r2SCAN+rVV10 predicts that the (010) surface of Bi1 C1 Ti3 [#63] has a surface formation energy of 1.3 J m-2.